{"compound": "Cr-Ru-Al compound CrRu4Al3", "space_group": "I4/mmm", "method": "r2SCAN meta-GGA", "unscreened intraband plasma energy [eV]": 3.68, "minimum principal-axis bare plasma energy ħω_p,min [eV]": 2.91, "lowest-energy plasmon [eV]": 21.49, "solar-weighted absorptance of an optically thick sample [%]": 40, "visible light transmittance of a 10 nm film [%]": 13, "spectral extent of optical hyperbolicity [eV]": 0.00}
{"compound": "CeCrZrO6 (cerium chromium zirconium oxide)", "space_group": "P4_2nm", "method": "r²SCAN+U", "formation energy from the elements [eV/atom]": -3.0}
{"compound": "Ta-Nb-W-Mo compound TaNb2W2Mo", "space_group": "Amm2", "method": "GGA-PBEsol", "atomic volume [Å³ per atom]": 16}
{"compound": "zinc-blende ZnSe", "system": "interstitial Sb diffusion, 1+ charge state", "method": "HSE06 hybrid DFT", "remark": "this method missed its lab check", "ΔEm for three-dimensional migration [eV]": 0.65}